First-principles data

Mn2B (Cmcm) by r2SCAN → mass per unit volume 6.63 g/cm^3, formation energy with respect to competing phases 37 meV per atom, crystal binding energy relative to isolated atoms 4.49 eV/atom, DOS at the Fermi level 0.49 per eV per atom [expt.: Mn2B (phase not stated): density 7.2 g/cm³]
Ti₆C₅H (#12) by r2SCAN → mass per unit volume 4.74 g/cm^3, crystal binding energy relative to isolated atoms 6.69 eV/atom, DOS at the Fermi level 0.317 per eV per atom
FrK2As (Fm-3m) by r2SCAN → mass per unit volume 4.25 g/cm^3, formation energy with respect to competing phases 24 meV per atom
BiSbTe₄ (#156) by r2SCAN → mass per unit volume 6.62 g/cm^3, formation energy with respect to competing phases 16 meV per atom, crystal binding energy relative to isolated atoms 2.46 eV/atom
amorphous Sn52Zn40W8 oxide by r2SCAN+rVV10 (remark: a learned potential made the glass) → mass density ρm 6.431 g/cm^3, Young's modulus E 118.849 GPa, ⟨CN_cation⟩ 5.276, bond length averaged over all bonds 2.027 Å, formation energy per atom (E_form) -1.761 eV/atom
non-crystalline S₃₁Sb₂₅Se₄₄ by r2SCAN+rVV10 → mass density ρm 4.303 g/cm^3, bond length averaged over all bonds 2.481 Å
Ni₆Au₃ZnCu₂ (#12) by PBEsol → mass per unit volume 12.68 g/cm^3, average nearest-neighbor distance 2.585 Å, unit-cell parameter a 8.961 Å, length of lattice vector b 5.220 Å, cell parameter along the c axis 6.360 Å, angle β between the conventional lattice vectors a and c 90.76 degrees
NaGdAg₆V₈O₈F₃₂ (#1) by r2SCAN → mass per unit volume 4.51 g/cm^3, formation energy with respect to competing phases 24 meV per atom, crystal binding energy relative to isolated atoms 4.66 eV/atom
GdNi₃ (#166) by r2SCAN → mass per unit volume 9.70 g/cm^3, formation energy with respect to competing phases -4 meV per atom, crystal binding energy relative to isolated atoms 4.82 eV/atom, DOS at the Fermi level 0.73 per eV per atom
Hf₂MoPd (#123) by r2SCAN → mass per unit volume 12.86 g/cm^3, average nearest-neighbor distance 2.847 Å, unit-cell parameter a 3.326 Å, cell parameter along the c axis 6.530 Å, mean Hf-site bond distance (CN = 14) 3.053 Å
Zn20Ge2Si18AsN39 (P1) by r2SCAN → mass per unit volume 5.05 g/cm^3, formation energy with respect to competing phases 81 meV per atom, crystal binding energy relative to isolated atoms 4.71 eV/atom
Sc₂TiSi₃ (#63) by r2SCAN → mass per unit volume 3.63 g/cm^3, formation energy with respect to competing phases 27 meV per atom, crystal binding energy relative to isolated atoms 5.27 eV/atom, DOS at the Fermi level 0.42 per eV per atom
non-crystalline Si₀.₄₄Al₀.₂₅B₀.₂₃Zn₀.₀₈O₁.₆₈ by r2SCAN+rVV10 (remark: a learned potential made the glass) → mass density ρm 2.518 g/cm^3, Young's modulus E 65.560 GPa, ⟨CN_cation⟩ 3.840, bond length averaged over all bonds 1.652 Å, formation energy per atom (E_form) -2.801 eV/atom
non-crystalline Sn₀.₆₅Hf₀.₂₁Ge₀.₁₄O₂ by r2SCAN+rVV10 (remark: a learned potential made the glass) → mass density ρm 6.870 g/cm^3, Young's modulus E 124.152 GPa, ⟨CN_cation⟩ 5.831, bond length averaged over all bonds 2.050 Å, formation energy per atom (E_form) -2.134 eV/atom
CeMgPO (#166) by PBEsol → mass per unit volume 4.776 g/cm^3, average nearest-neighbor distance 2.381 Å, unit-cell parameter a 4.061 Å, cell parameter along the c axis 30.87 Å, mean Mg-site bond distance (CN = 4) 2.534 Å
Sr₂La₃CoFe₄O₁₅ (#160) by r2SCAN+U → mass per unit volume 6.41 g/cm^3
InWO₄ (#31), non-spin-polarized by r2SCAN → mass per unit volume 5.80 g/cm^3, crystal binding energy relative to isolated atoms 5.66 eV/atom
a-Al₂₅Nb₉Ni₆₁Ta₅ by r2SCAN (remark: a learned potential made the glass; some cells are partly ordered) → dens. 8.02 g/cm^3
TaMnFe₃Ge (#186) by r2SCAN+rVV10 → mass per unit volume 10.18 g/cm^3, formation energy with respect to competing phases -30 meV per atom, crystal binding energy relative to isolated atoms 5.32 eV/atom, DOS at the Fermi level 0.41 per eV per atom
amorphous Zn57Si22Sn21 oxide by r2SCAN+rVV10 (remark: a learned potential made the glass) → mass density ρm 5.103 g/cm^3, Young's modulus E 96.772 GPa, ⟨CN_cation⟩ 4.549, bond length averaged over all bonds 1.939 Å, formation energy per atom (E_form) -2.001 eV/atom
ZrNb₂N (#129) by r2SCAN → mass per unit volume 7.86 g/cm^3, formation energy with respect to competing phases 50 meV per atom, crystal binding energy relative to isolated atoms 6.76 eV/atom, DOS at the Fermi level 0.52 per eV per atom
ScIn₃S₆ (#141) by r2SCAN+rVV10 → mass per unit volume 4.13 g/cm^3, formation energy with respect to competing phases 26 meV per atom, crystal binding energy relative to isolated atoms 4.17 eV/atom
amorphous Fe59B32Hf9 by r2SCAN (remark: a learned potential made the glass) → mass density ρm 8.289 g/cm^3, formation energy per atom (E_form) -0.080 eV/atom
Sn2As3P (Imm2) by r2SCAN → mass per unit volume 5.05 g/cm^3, formation energy with respect to competing phases 24 meV per atom, crystal binding energy relative to isolated atoms 3.11 eV/atom
RuAl₅ (#164) by r2SCAN → mass per unit volume 4.247 g/cm^3, average nearest-neighbor distance 2.689 Å, unit-cell parameter a 2.848 Å, cell parameter along the c axis 13.14 Å, mean Ru-site bond distance (CN = 6) 2.539 Å
ordered Sc₂Sn₀.₁₂₅Si₁.₈₇₅O₇ (#166) by r2SCAN → mass per unit volume 4.39 g/cm^3, formation energy with respect to competing phases 81 meV per atom, crystal binding energy relative to isolated atoms 6.69 eV/atom
YIn₂BiSeS₃ (#6) by r2SCAN → mass per unit volume 5.208 g/cm^3, average nearest-neighbor distance 2.809 Å, unit-cell parameter a 7.075 Å, length of lattice vector b 4.057 Å, cell parameter along the c axis 8.142 Å, angle β between the conventional lattice vectors a and c 106.6 degrees
Nb₆SnC₂P₃ (#187) by r2SCAN → mass per unit volume 7.22 g/cm^3, formation energy with respect to competing phases 9 meV per atom, crystal binding energy relative to isolated atoms 6.44 eV/atom, DOS at the Fermi level 0.35 per eV per atom
t-LiFeO₂ (#33) by r2SCAN+U → mass per unit volume 3.56 g/cm^3, formation energy with respect to competing phases 12 meV per atom [expt.: LiFeO2 (cubic, Fm-3m): density 4.368 g/cm³ (single crystal)]
Ti₃WN₆ (#148) by r2SCAN → mass per unit volume 6.37 g/cm^3, crystal binding energy relative to isolated atoms 6.28 eV/atom
amorphous Zr70La16Si14 oxide by r2SCAN+rVV10 (remark: a learned potential made the glass) → mass density ρm 5.243 g/cm^3, Young's modulus E 115.693 GPa, ⟨CN_cation⟩ 6.193, bond length averaged over all bonds 2.155 Å, formation energy per atom (E_form) -3.597 eV/atom
AgBiS2 (R-3m) by r2SCAN+rVV10 (remark: elastically unstable) → mass per unit volume 5.65 g/cm^3 [expt.: AgBiS2 (matildite, P-3m1): density 6.9 g/cm³ (measured density)]